First-principles data

Within DFT (r2SCAN), tetragonal BeGeSb<sub>2</sub> (#122) (remark: without LO-TO splitting) is found to have a highest Γ-point phonon frequency of 499 cm-1.
rhombohedral Pb<sub>3</sub>MgSe<sub>2</sub>Te<sub>2</sub> (#160) (on the lattice of Pb3CdSe2Te2) was studied in DFT-PBEsol (remark: without LO-TO splitting), where its highest Γ-point phonon frequency equals 206 cm-1.
rock-salt PbSe (Fm-3m) was studied in r2SCAN+rVV10 (remark: without LO-TO splitting), where its highest Γ-point phonon frequency equals 44 cm-1. In experiments on it, the zone-centre TO phonon is 44 cm⁻¹ (300 K).
Within r2SCAN+U, huntite-type samarium ferroborate (remark: without LO-TO splitting) is found to have a highest Γ-point phonon frequency of 1300 cm-1.